Sc6P3TeS2 (C2/m) / DFT-r2SCAN / elastic constant C44 87.7 GPa / elastic constant C55 57.6 GPa / elastic constant C66 52.4 GPa / elastic constant C15 18.1 GPa / elastic constant C25 -7.1 GPa / elastic constant C35 -6.4 GPa
YbAu2Si2 (I4/mmm) / DFT-r2SCAN / elastic constant C11 170 GPa / elastic constant C12 58.5 GPa / elastic constant C13 94.0 GPa / elastic constant C33 190 GPa / elastic constant C44 50.4 GPa / elastic constant C66 22.4 GPa
LaInAs (P4/nmm, tetragonal) / r²SCAN+rVV10 / elastic constant C11 99.8 GPa / elastic constant C12 64.7 GPa / elastic constant C13 15.4 GPa / elastic constant C33 169 GPa / elastic constant C44 15.2 GPa / elastic constant C66 61.5 GPa
Y₂Si₃ (Imm2, orthorhombic) / DFT-r2SCAN / elastic constant C44 26.8 GPa / elastic constant C55 51.1 GPa / elastic constant C66 64.7 GPa
ScMnCo (Imma, orthorhombic) / DFT-r2SCAN / elastic constant C44 47.7 GPa / elastic constant C55 76.8 GPa / elastic constant C66 59.6 GPa
Ca₆Ag₅Sn (Immm, orthorhombic) / DFT-r2SCAN / elastic constant C44 22.2 GPa / elastic constant C55 12.9 GPa / elastic constant C66 24.8 GPa
La3AsN (C2/m) / r²SCAN+rVV10 / elastic constant C46 -1.7 GPa
CuMoO₄ (copper(II) molybdate) (P-1, triclinic) / DFT-r2SCAN / elastic constant C44 45.2 GPa / elastic constant C55 32.6 GPa / elastic constant C66 43.4 GPa / elastic constant C14 -4.9 GPa / elastic constant C15 13.3 GPa / elastic constant C16 10.7 GPa